We ran HSE06 on Ba3Be3AsP2H3 (R3) and found that its unit cell volume (hexagonal axes, Z = 3) is 630.1 Å³.
We ran AM05 on AlPO4 (I-4) and found that its unit cell volume (12 atoms) is 176.8 Å³.
We ran r²SCAN on Mg2Zn2S3Te (P3m1) and found that its unit cell volume is 187.2 Å³ and its number of atoms in the cell is 8.
When ZrNb2B2 (P4/mbm) is calculated with r²SCAN, the unit cell volume is 133.5 Å³, the number of atoms in the cell is 10 and the volume per atom is 13.35 Å³.